Computed values

r2SCAN shifted to the HSE06 gap + SOC predicts that monoclinic NaBa2YTe4 (space group P2/m) has a refractive index at long wavelengths of 2.52, an electronic permittivity of 6.35, a refractive index at 589 nm of 2.92, a birefringence at long wavelengths of 0.097, a birefringence at 589 nm of 0.206 and an onset of direct absorption at 1 per μm of 2.20 eV.